When MnScF7 in P2_1 is calculated with r2SCAN+U, the hole eff. mass (b direction) is 4.0 m0.